Simulation summary

According to r²SCAN, Ni₃V₂S₈ [Pbam] has a shear modulus of 31.9 GPa, an E of 75.9 GPa, a ν of 0.19, a D_calc of 3.93 g/cm³, a bulk modulus (K) of 36.4 GPa and a universal anisotropy index A^U of 1.5.
At the r²SCAN level, PtRuO₄ [Cmmm] shows a shear modulus of 95 GPa and an E of 253 GPa.
According to r2SCAN+U, BiFeO₄ [Cmmm] has a shear modulus of 81.4 GPa, an E of 212 GPa, a ν of 0.30, a D_calc of 7.53 g/cm³, a bulk modulus (K) of 173 GPa and a universal anisotropy index A^U of 1.6.
At the r²SCAN level, Ti₄GaC₂ [P6₃/mmc] shows a shear modulus of 92 GPa and an E of 229 GPa.
At the r²SCAN level, LaFe₂B₂ [I4/mmm] shows a shear modulus of 65.7 GPa, an E of 169 GPa, a ν of 0.28, a D_calc of 6.61 g/cm³, a bulk modulus (K) of 129 GPa and a universal anisotropy index A^U of 0.50.
At the r2SCAN+rVV10 level, BaNb₂O₄ [Pmmn] shows a shear modulus of 67 GPa and an E of 177 GPa.
According to r²SCAN, Fe₃Co₄ [R3̄] has a shear modulus of 108 GPa and an E of 274 GPa.
At the r²SCAN level, FeNi₆Pt₅ [Immm] shows a shear modulus of 86.3 GPa, an E of 230 GPa, a ν of 0.33, a D_calc of 14.9 g/cm³, a bulk modulus (K) of 225 GPa and a universal anisotropy index A^U of 0.54.
At the r2SCAN+rVV10 level, C18H16Cl2N2O10 [P-1] shows a shear modulus of 6.2 GPa, an E of 16.2 GPa, a ν of 0.30, a D_calc of 1.72 g/cm³, a bulk modulus (K) of 12.7 GPa and a universal anisotropy index A^U of 4.4.
At the r²SCAN level, Sc₃AuO [P4/mbm] shows a shear modulus of 77.3 GPa, an E of 192 GPa, a ν of 0.24, a D_calc of 6.98 g/cm³, a bulk modulus (K) of 126 GPa and a universal anisotropy index A^U of 0.04.
According to r²SCAN, Ti₄ZnC₂S [P6̄m2] has a shear modulus of 92.4 GPa, an E of 230 GPa, a ν of 0.24, a D_calc of 4.95 g/cm³ and a bulk modulus (K) of 149 GPa.
At the r2SCAN+U level, BaNiFeF₇ [Cc] shows a shear modulus of 31.7 GPa, an E of 81.8 GPa, a ν of 0.29, a D_calc of 4.87 g/cm³, a bulk modulus (K) of 65.2 GPa and a universal anisotropy index A^U of 0.46.
At the r²SCAN level, Ru3Ge7 [Im-3m] shows a shear modulus of 30.6 GPa, an E of 85.9 GPa, a ν of 0.40, a D_calc of 8.25 g/cm³, a bulk modulus (K) of 147 GPa and a universal anisotropy index A^U of 3.4.
At the r²SCAN level, YbMgGe [Pnma] shows a shear modulus of 41.9 GPa, an E of 101 GPa, a ν of 0.20, a D_calc of 6.70 g/cm³, a bulk modulus (K) of 55.9 GPa and a universal anisotropy index A^U of 0.19.
At the r²SCAN level, antifluorite diberyllium boride shows a shear modulus of 121 GPa, an E of 286 GPa, a ν of 0.18, a D_calc of 2.01 g/cm³, a bulk modulus (K) of 148 GPa and a universal anisotropy index A^U of 0.21. Measurements on it find a shear modulus of 123 GPa (ceramic, ultrasonic velocity), a density of 1.89 g/cm³ (cubic) and a bulk modulus of 152 GPa (ceramic, contains BeO and BeB2 impurities, some porosity).
According to r²SCAN, inverse perovskite Er₃InN has a shear modulus of 75.6 GPa, an E of 181 GPa, a ν of 0.20, a D_calc of 9.89 g/cm³, a bulk modulus (K) of 99.7 GPa and a universal anisotropy index A^U of 0.01.